## fergusonite lutetium niobate in C2/c
MACE-MPA-0 (machine-learned potential) results
unit cell volume (Z = 4): 291.7 Å³

## AcBiNb2O8 in C2
r2SCAN results
unit cell volume: 336.7 Å³
number of atoms in the cell: 24

## trigonal CoPt2Ni2Si4 in P3m1
MACE-MPA-0 (machine-learned potential) results
unit cell volume (Z = 1): 129.0 Å³

## Sc2InGaO6 in R3
PBEsol results
unit cell volume (hexagonal axes): 341.4 Å³
number of formula units Z: 3
volume per atom: 11.38 Å³

## orthorhombic Fe3Co in Pmma
MEAM (force field) results
unit cell volume (8 atoms): 93.32 Å³

## C20F18 in C2
HSE06+D3 results
unit cell volume (Z = 2): 883.6 Å³

## cubic Zn3PtSn8 in Pm-3m
MACE-MPA-0 (machine-learned potential) results
unit cell volume: 301.2 Å³
number of formula units Z: 1
volume per atom: 25.10 Å³

## orthorhombic bismuth niobate (BiNbO4) in Cmc21
r2SCAN results
unit cell volume: 333.0 Å³
number of atoms in the cell: 24
volume per atom: 13.88 Å³

## orthorhombic Sc2PtPdGa4 in Amm2
PBEsol results
unit cell volume: 264.2 Å³
number of formula units Z: 2

## trigonal RbCu3Te2 in P-3m1
r2SCAN results
unit cell volume: 190.3 Å³
number of atoms in the cell: 6
volume per atom: 31.72 Å³

## monoclinic ZnB3O4(OH)3 in P21/c
r2SCAN results
unit cell volume: 490.0 Å³
number of atoms in the cell: 56
volume per atom: 8.750 Å³

## orthorhombic Ga3AsSb2 in Imm2
r2SCAN results
unit cell volume (Z = 2): 320.5 Å³
volume per atom: 26.71 Å³

## orthorhombic TaNI2 in Imm2
r2SCAN+rVV10 results
unit cell volume (8 atoms): 221.7 Å³

## wurtzite AlSb in P63mc
PBEsol results
unit cell volume: 116.4 Å³
number of atoms in the cell: 4

## trigonal Cs6Fe4O7Te2 in P-3m1
r2SCAN+rVV10 results
unit cell volume (Z = 1): 453.0 Å³

## cubic Ca8Co in Fm-3m
PET-OMat-S (machine-learned potential) results
unit cell volume: 1364 Å³
number of atoms in the cell: 36

## trigonal Zn2Si in P-3m1
r2SCAN results
unit cell volume: 43.28 Å³
number of atoms in the cell: 3

## trigonal Si3C2Ge in P3m1
rev-vdW-DF2 results
unit cell volume: 167.1 Å³
number of atoms in the cell: 12

## rhombohedral calcium metagermanate (CaGeO3) in R-3c
r2SCAN results
unit cell volume (hexagonal axes): 432.7 Å³
number of atoms in the cell: 30
volume per atom: 14.42 Å³

## Mg3Hf2ZrNi6 in Immm
r2SCAN results
unit cell volume: 353.9 Å³
number of atoms in the cell: 24

## tetragonal HfPdBi in I4mm
PET-OMat-S (machine-learned potential) results
unit cell volume (6 atoms): 132.8 Å³
volume per atom: 22.13 Å³

## tetragonal mercury gallium selenide (HgGa2Se4) in P-42m
r2SCAN results
unit cell volume (7 atoms): 183.1 Å³

## inverse trirutile Cr2WO6 in P42/mnm
r2SCAN+U results
unit cell volume: 187.2 Å³
number of formula units Z: 2
volume per atom: 10.40 Å³

## orthorhombic PbSi4 in Imm2
r2SCAN results
unit cell volume: 467.1 Å³
number of formula units Z: 4

## ScWTcOs in P4/nmm
r2SCAN results
unit cell volume (8 atoms): 126.6 Å³

## tetragonal Mg4Ni2GeO8 in I4/mmm
r2SCAN results
unit cell volume (30 atoms): 291.3 Å³

## monoclinic Cu3Cd2Zn2Al3Te8Se2 in C2
r2SCAN results
unit cell volume: 1113 Å³
number of formula units Z: 2

## cubic lanthanum trialuminide (LaAl3) in Pm-3m
SG4 results
unit cell volume: 85.09 Å³
number of formula units Z: 1

## NiRhTaTe2 in Pnma
r2SCAN results
unit cell volume: 426.8 Å³
number of atoms in the cell: 20
volume per atom: 21.34 Å³

## orthorhombic ZrCrP in Pnma
PBEsol results
unit cell volume (Z = 4): 173.2 Å³

## CsLiS2 in Imm2
AM05 results
unit cell volume: 285.0 Å³
number of formula units Z: 2

## tetragonal LiNiF4 in I41md
r2SCAN results
unit cell volume (24 atoms): 242.2 Å³